Computed values

With r²SCAN+U, we obtain for CaV₂O₄ [C222₁, No. 20] a mean phonon frequency (Ca) of 244 cm-1, a mean phonon frequency (V) of 286 cm-1 and a mean phonon frequency (O) of 439 cm-1.
Calculations on C8H10Ag2N6O4S [C2/c] with r²SCAN+rVV10 shifted to the HSE06 gap yield an onset of direct absorption at 1 per μm of 3.60 eV, a theoretical onset above band gap of 0.03 eV, an onset of direct absorption at 10 per μm of 3.99 eV, a direct absorption at 589 nm of 0.00 per μm and an efficiency of an ideal solar cell 0.5 μm thick by direct absorption of 0.8 %.
Calculations on NaLiAl2Te4 [I-42m] with r²SCAN+rVV10 yield a nearest neighbours (Al–Te) of 2.64 Å, a nearest neighbours (Li–Te) of 2.79 Å and a nearest neighbours (Na–Te) of 2.95 Å.
Calculations on Ag₃MnSc₃Se₈ [R3̄m, No. 166] with DFT (r2SCAN) yield a net moment of 0.00 μB/atom.
With r²SCAN+rVV10, we obtain for the (001) surface of β-V2O5 [P21/m] (ending in half a plane of O over O) an outer atoms move out from slab middle (O) of 0.00 Å.
Calculations on β-Zr₂N₂S with r²SCAN + spin-orbit coupling (remark: The undoped crystal's own electrons and holes change the coefficient by 10 μV/K or more up to 10¹⁸ per cm³ at 900 K, and the second set's often at heavier doping and lower temperature too. Those values hang on the gap, and on giving electrons and holes the same relaxation time. r2SCAN usually makes a gap too narrow. HSE06 gives these bands a gap of 1.43 eV) yield a undoped carriers of each sign (600 K) of 6e+15 per cm³ and a undoped carriers of each sign (900 K) of 2.1e+17 per cm³.
With r²SCAN+rVV10, we obtain for Sb(011̄2)/ZrS₂ monolayer a unrelaxed work of separation of 0.367 J/m², a spacing of 3.32 Å and a work function of the contact of 4.41 eV.
With hybrid DFT (HSE06), we obtain for N on O's site in quartz-type BAsO4 [P3121] (site 6c at 0.13 0.72 0.29) a transition level above valence band (+1/0) of 1.26 eV, a transition level below conduction band (+1/0) of 5.30 eV, a transition level above valence band (0/-1) of 3.35 eV and a transition level below conduction band (0/-1) of 3.22 eV.
With DFT (r2SCAN), we obtain for L10 NiPt a density of 16.06 g/cm³, an energy above competing phases of -14 meV/atom, a cohesive energy of 5.30 eV/atom and a states at Fermi level of 1.01 per eV per atom.
Calculations on TiTa₂WN₄ [P3m1, No. 156] with DFT (r2SCAN) yield an energy of formation of -1.19 eV/atom.
With rMS-RPBEl, we obtain for the Ir₄RhAl₅(110) surface [P4/mmm, No. 123] (6.3 Å film) a work function of 4.96 eV.
With mTASK, we obtain for the (001) surface of InAs [P42/mnm] (10.8 Å film) a surface ionization energy of 4.94 eV. When InAs (F-43m) is measured, the surface ionisation energy is 5.3 eV (photoemission threshold).
With DFT (r2SCAN), we obtain for the TbRh₂B₂C(101) surface [I4/mmm, No. 139] (top layer a half-occupied layer of Tb, then Rh) a tensile surface stress averaged over directions of 1.7 N/m.
Calculations on MgMn6(PO4)6 [P1] with r²SCAN+U yield a volume of 12.8 Å³/atom.
Calculations on LaCrSbO₆ [Cc, No. 9] with r²SCAN+U shifted to the HSE06 gap yield an onset of direct absorption at 1 per μm of 2.90 eV, a theoretical onset above band gap of 0.10 eV, an onset of direct absorption at 10 per μm of 3.82 eV, a direct absorption at 589 nm of 0.00 per μm and an efficiency of an ideal solar cell 0.5 μm thick by direct absorption of 4.1 %.
Calculations on CaVSi2O7 [C2] with r²SCAN+U yield an effective density of valence states at 300 K of 4e+20 per cm³, a distance to the next valence band of its spin of 1.05 eV and a distance to the valence top of the other spin of 1.02 eV.